Simulation summary

| compound | symmetry | method | conventional cell volume (hexagonal axes, 12 atoms) [Å³] | volume per atom [Å³] |
|---|---|---|---|---|
| CoIrZr$_2$ | R$\bar{3}$m, no. 166 | r2SCAN meta-GGA | 207.7 | 17.31 |